CaRuIrB2 (I-4m2) was studied in r2SCAN, where its product of resistivity and electron mean free path along the least favourable axis equals 39.3 ×10⁻¹⁶ Ω m². Within r2SCAN, monoclinic FeCoPt<sub>3</sub> (P2<sub>1</sub>/m) is found to have an iron 3d occupation number per atom of 6.5, a normalized first moment of the occupied Fe 3d projected density of states about E<sub>F</sub> of -3.63 eV, a cobalt 3d occupation number per atom of 7.7, a normalized first moment of the occupied Co 3d projected density of states about E<sub>F</sub> of -2.72 eV, a platinum 5d occupation number per atom of 9.0 and a normalized first moment of the occupied Pt 5d projected density of states about E<sub>F</sub> of -3.70 eV. tetragonal Ti<sub>2</sub>Ni (I4/mmm) was studied in HSE06, where its lowest Γ-point phonon frequency excluding acoustic modes (imaginary reported as negative) equals 169.8 cm-1. Substitutional indium on the cadmium site in cubic HgCd<sub>7</sub>Te<sub>8</sub> (F-43m) (24g site at (0.0, 0.25, 0.25), under growth conditions most favorable to the defect) was studied in r2SCAN+rVV10 with HSE06 band edges, where its formation energy in the +1 charge state with the Fermi level at the valence band maximum equals -0.61 eV, its formation energy in the 0 charge state with the Fermi level at the valence band maximum equals 0.66 eV and its formation energy in the -1 charge state with the Fermi level at the valence band maximum equals 2.65 eV. the Heusler ScPd<sub>2</sub>In(331) surface was studied in r2SCAN, where its surface energy γ equals 1.39 J m-2. cubic Sc<sub>4</sub>NiPd (F-43m) was studied in r2SCAN, where its absorption cross section per particle volume (C<sub>abs</sub>/V) for a small sphere immersed in water, 400 to 700 nm equals 17 μm²/μm³ and its absorption cross section per particle volume (C<sub>abs</sub>/V) for a small sphere immersed in water, 700 to 1350 nm equals 4.6 μm²/μm³. The (0001) surface of TlBiSe2 (R-3m) was studied in r2SCAN+rVV10, where its surface ionization potential equals 4.32 eV. Within r2SCAN, orthorhombic Ba<sub>3</sub>Fe<sub>2</sub>Sn<sub>7</sub> (Cmmm) is found to have a maximum sphere-projected spin moment of 2.89 μB. tetragonal Hf<sub>5</sub>MnCo<sub>4</sub> (P4/mmm) was studied in r2SCAN, where its shear modulus G equals 81.5 GPa, its modulus of elasticity in tension equals 208 GPa, its transverse contraction ratio equals 0.28, its D<sub>calc</sub> equals 12.4 g/cm^3, its bulk modulus equals 156 GPa and its elastic anisotropy index Aᵁ equals 0.08. monoclinic GaAlS<sub>3</sub> (Cc) was studied in r2SCAN, where its highest longitudinal piezoelectric constant e equals 0.13 C/m2, its piezoelectric coefficient d<sub>33</sub> maximized over crystal orientation equals 2.7 pC/N, its highest piezoelectric d constant for shear deformation equals 6.4 pC/N, its hydrostatic charge coefficient d<sub>h</sub> (absolute value) equals 4.8 pC/N, its highest longitudinal piezoelectric coefficient g equals 41.2 mV m/N and its maximum thickness-mode electromechanical coupling coefficient k_t² equals 0.5 %. Within r2SCAN, hexagonal LaFe<sub>6</sub>Sn<sub>6</sub> (P6/mmm) is found to have a shear modulus G of 55.3 GPa, a modulus of elasticity in tension of 139 GPa, a transverse contraction ratio of 0.26, a D<sub>calc</sub> of 8.29 g/cm^3, a bulk modulus of 94.1 GPa and an elastic anisotropy index Aᵁ of 0.41. orthorhombic MnPd<sub>3</sub>Au<sub>5</sub> (Imm2) was studied in r2SCAN, where its average volume per atom equals 16.3 Å3/atom. Rb2MnHf2Se6 (C2/m) was studied in r2SCAN+rVV10, where its selenium 4p band centre (filled states only, valence band top at zero) equals -2.50 eV. monoclinic Sr<sub>4</sub>CaAg<sub>2</sub> (P2<sub>1</sub>/m) was studied in r2SCAN, where its mean Bader atomic volume of strontium equals 30.3 Å³, its mean Bader atomic volume of calcium equals 38.6 Å³ and its mean Bader atomic volume of silver equals 58.4 Å³. Within r2SCAN, tetragonal Rh2TbGe2 (I4/mmm, No. 139) is found to have a L* (CIELAB colour) of 75, a redness (a*) of 2, a CIELAB b* (+ yellow, − blue) of 6 and a CIELAB chroma C* of 7. Within r2SCAN, monoclinic CuIn<sub>2</sub> (C2/c) is found to have an interband ε<sub>2</sub> at 3 eV of 8.4 and an interband ε<sub>2</sub> at 5 eV of 2.9.